Computed values

We ran r2SCAN on AuAgGe4P4 in P2/c and found that its unit cell volume (20 atoms) is 389.8 Å³.

When NaAu3Bi2 in P3m1 is calculated with PBE, the cell volume (6 atoms) is 157.0 Å³ and the volume per atom is 26.17 Å³.

When alpha-tin(II) selenide in Pnma is calculated with r2SCAN+rVV10, the conventional cell volume (Z = 4) is 219.0 Å³ and the volume per atom is 27.37 Å³.

We ran SCAN+rVV10 on La2TiN2Se2 in I4/mmm and found that its cell volume V (14 atoms) is 261.0 Å³.

When Ni2VPO7 in Cm is calculated with HISS, the unit cell volume is 240.9 Å³ and the number of atoms in the cell is 22.

We ran PBEsol on CsLiTe in Pnma and found that its volume of the conventional unit cell is 456.3 Å³ and its number of formula units Z is 4.

When Zn4SSeTe2 in P3m1 is calculated with PET-OMAD-S (machine-learned potential), the unit cell volume is 389.2 Å³ and the number of formula units Z is 2.

When ZnAl2GeN4 in Pmn2_1 is calculated with r2SCAN, the unit cell volume (16 atoms) is 174.2 Å³.

We ran PET-MAD-S 1.6 (machine-learned potential) on Nb2W2CN2 in P1 and found that its cell volume V (14 atoms) is 162.7 Å³.

We ran rSCAN on CsNa2BN2 in I4/mmm and found that its volume of the conventional unit cell is 198.8 Å³ and its number of atoms in the cell is 12.

We ran r2SCAN on BaLaO2I in I4mm and found that its conventional cell volume (10 atoms) is 260.3 Å³.

When osmium disilicide (OsSi2) in Fm-3m is calculated with AM05, the cell volume V is 181.9 Å³, the number of formula units Z is 4 and the volume per atom is 15.16 Å³.